Simulation summary

In2AgSn in P-3m1, trigonal was studied in PBE, where its unit cell volume (4 atoms) equals 99.43 Å³.

Within PBEsol, FrAt in Pm-3m is found to have a unit cell volume of 102.1 Å³ and a number of formula units Z of 1.

Within PBEsol, CdAsP in I2_12_12_1, orthorhombic is found to have a unit cell volume (Z = 4) of 277.6 Å³ and a volume per atom of 23.13 Å³.

Tl2PdS2 in Cmc2_1, orthorhombic was studied in PET-OMat-S (machine-learned potential), where its unit cell volume equals 515.4 Å³ and its number of atoms in the cell equals 20.

Within PBEsol, InAsS4 in I-4, tetragonal is found to have a unit cell volume (12 atoms) of 301.4 Å³.

Within r²SCAN, Fe2Ni9Pd in P4/mmm, tetragonal is found to have a unit cell volume (Z = 1) of 133.6 Å³.

ZnAl2Se2Te2 in C2 was studied in PBEsol, where its unit cell volume equals 376.4 Å³ and its number of atoms in the cell equals 14.

Lu5Ge3 in P63/mcm was studied in HSE06, where its unit cell volume (Z = 2) equals 372.3 Å³.

Li3Ta2NbO9 in Cmmm, orthorhombic was studied in r²SCAN, where its unit cell volume (Z = 2) equals 364.9 Å³.

Hf3CP2 in Immm, orthorhombic was studied in MACE-MPA-0 (machine-learned potential), where its unit cell volume equals 190.8 Å³, its number of formula units Z equals 2 and its volume per atom equals 15.90 Å³.

Within r²SCAN, KRuHgAs in P4/nmm, tetragonal is found to have a unit cell volume (Z = 2) of 209.1 Å³ and a volume per atom of 26.14 Å³.

TiMoGe2Si2 in F222, orthorhombic was studied in PBEsol, where its unit cell volume equals 343.6 Å³ and its number of atoms in the cell equals 24.

Within r²SCAN, LaCuGa3 in I4mm, tetragonal is found to have a unit cell volume of 190.5 Å³ and a number of formula units Z of 2.

Within HSE06, CdSnGeO5 in C2/c, monoclinic is found to have a unit cell volume of 413.8 Å³ and a number of atoms in the cell of 32.

Zr2Co3Al in P63/mmc was studied in r²SCAN, where its unit cell volume (12 atoms) equals 169.9 Å³ and its volume per atom equals 14.16 Å³.

BiGe5Se6 in P21/m was studied in rev-vdW-DF2, where its unit cell volume equals 578.2 Å³ and its number of atoms in the cell equals 24.

V3Mo3Sb2 in R32, rhombohedral was studied in PBEsol, where its unit cell volume (hexagonal axes) equals 367.3 Å³ and its number of atoms in the cell equals 24.

Within HSE06, Y3Ni4Pb4 in Immm, orthorhombic is found to have a unit cell volume of 453.0 Å³ and a number of formula units Z of 2.

LaCu2O4 in C2/c, monoclinic was studied in PBE, where its unit cell volume (Z = 4) equals 346.1 Å³ and its volume per atom equals 12.36 Å³.

Sc3Ir2Sn in P4/mmm was studied in HSE06, where its unit cell volume equals 112.2 Å³ and its number of atoms in the cell equals 6.

Ta3Co2Cu in P4/mmm was studied in EAM (force field) (remark: doubtful: it relaxed to a cell whose proportions differ from the given one's by over 8%), where its unit cell volume equals 83.80 Å³ and its number of atoms in the cell equals 6.

KNbS2 in P6_3/mmc, hexagonal was studied in r²SCAN, where its unit cell volume (8 atoms) equals 161.4 Å³.

Au6Ag in P4/mmm, tetragonal was studied in PBEsol, where its unit cell volume (7 atoms) equals 127.8 Å³ and its volume per atom equals 18.25 Å³.

Within HSE06, B2O3 (diboron trioxide) in P4_12_12, tetragonal is found to have a unit cell volume (20 atoms) of 283.4 Å³.

Within r²SCAN, TaNbMo12 in R-3, rhombohedral is found to have a unit cell volume (hexagonal axes) of 668.9 Å³ and a number of formula units Z of 3.

Sc2(SeO3)(SeO4)(TeO3) in P2_1/c, monoclinic was studied in r²SCAN+rVV10, where its unit cell volume (Z = 4) equals 865.8 Å³.

columbite titanium(IV) oxide was studied in r²SCAN, where its unit cell volume equals 123.2 Å³ and its number of formula units Z equals 4.

VB4 in Immm, orthorhombic was studied in r²SCAN, where its unit cell volume (10 atoms) equals 78.27 Å³ and its volume per atom equals 7.827 Å³.

Within r²SCAN, GdRhPt in Imma, orthorhombic is found to have a unit cell volume of 219.2 Å³ and a number of formula units Z of 4.

Sc4In3AlN8 in Pm, monoclinic was studied in r²SCAN, where its unit cell volume equals 184.7 Å³ and its number of formula units Z equals 1.

Within SG4, LuSiS in P4/nmm, tetragonal is found to have a unit cell volume of 109.1 Å³ and a number of atoms in the cell of 6.

Within HSE06, TiTaNb2Ge2 in P4mm, tetragonal is found to have a unit cell volume (Z = 1) of 101.1 Å³ and a volume per atom of 16.85 Å³.